First-principles data

Crystal	Space group	Theory	Result
CaPd6Al12	R-3m	r²SCAN	EFG tensor eigenvalue Vzz for Ca -1.81 ×10²¹ V/m²; Ca quadrupolar asymmetry parameter ηQ 0.00; magnitude of CQ(Ca) 1.78 MHz; Ca NQR frequency ν_NQR (highest line) 0.382 MHz; EFG tensor eigenvalue Vzz for Pd -2.14 ×10²¹ V/m²; Pd quadrupolar asymmetry parameter ηQ 0.77
RbY3F10	Fm-3m	r²SCAN	EFG tensor eigenvalue Vzz for Rb 0.00 ×10²¹ V/m²; EFG tensor eigenvalue Vzz for Y 3.43 ×10²¹ V/m²; Y quadrupolar asymmetry parameter ηQ 0.00
ZrFeAs	Pnma	r²SCAN	EFG tensor eigenvalue Vzz for As 6.56 ×10²¹ V/m²; As quadrupolar asymmetry parameter ηQ 0.13; magnitude of CQ(As) 49.3 MHz; As NQR frequency ν_NQR (highest line) 24.7 MHz
V5Cu	Cmmm	r²SCAN	EFG tensor eigenvalue Vzz for Cu 2.10 ×10²¹ V/m²; Cu quadrupolar asymmetry parameter ηQ 0.66; magnitude of CQ(Cu) 11.2 MHz; Cu NQR frequency ν_NQR (highest line) 5.98 MHz